Simulation summary

compound, space group, functional, result
monoclinic NiBe₂Yb₂Si₂O₁₀, P2₁/c, r2SCAN+U, Yb spin moment magnitude (with SOC) 0.85 μB; Ni spin moment magnitude (with SOC) 1.69 μB; spin contribution to the total magnetic moment with SOC 0.18 μB per formula unit
rhombohedral ZrNp₃Rb₂O₁₂, R3̄m, r2SCAN meta-GGA, Np spin moment magnitude (with SOC) 0.92 μB
Mn5Rh6Sn, Immm, r2SCAN meta-GGA, Mn spin moment magnitude (with SOC) 3.94 μB
Y3OsO7, C2221, r2SCAN meta-GGA, Os spin moment magnitude (with SOC) 1.31 μB
tetragonal CuSr₂AtO₆, I4/m, r2SCAN+U, Cu spin moment magnitude (with SOC) 0.61 μB
trigonal TcSrTeO₆, P312, r2SCAN meta-GGA, Tc spin moment magnitude (with SOC) 1.68 μB
Fr4OsO4, I4/m, r2SCAN+rVV10, Os spin moment magnitude (with SOC) 0.79 μB
monoclinic PuBa₂K₃O₆, C2/m, r2SCAN+U, Pu spin moment magnitude (with SOC) 2.64 μB; spin contribution to the total magnetic moment with SOC 2.84 μB per formula unit
Tl2Ni2TeO6, C2/m, r2SCAN+U, Ni spin moment magnitude (with SOC) 1.69 μB
monoclinic PuMgF₆, C2/m, r2SCAN+U, Pu spin moment magnitude (with SOC) 3.35 μB; spin contribution to the total magnetic moment with SOC 3.84 μB per formula unit
monoclinic HfFeBr₆, C2/c, r2SCAN+U+rVV10, Fe spin moment magnitude (with SOC) 3.63 μB
tetragonal NpCs₄F₁₀, I4/m, r2SCAN meta-GGA, Np spin moment magnitude (with SOC) 0.89 μB
tetragonal Pt₉Mn₂W, P4/mmm, r2SCAN meta-GGA, Mn spin moment magnitude (with SOC) 4.15 μB
monoclinic Fe₂PbCl₆, C2/c, r2SCAN+U+rVV10, Fe spin moment magnitude (with SOC) 3.47 μB
orthorhombic OsCoGd, Imma, r2SCAN meta-GGA, Gd spin moment magnitude (with SOC) 7.22 μB; Co spin moment magnitude (with SOC) 1.71 μB; Os spin moment magnitude (with SOC) 0.41 μB; spin contribution to the total magnetic moment with SOC 5.54 μB per formula unit
monoclinic Sr₂CmRuO₆, P2₁/c, r2SCAN meta-GGA, size of the spin moment μ_S per curium atom with spin-orbit interaction included 5.95 μB; Ru spin moment magnitude (with SOC) 1.51 μB; spin contribution to the total magnetic moment with SOC 3.83 μB per formula unit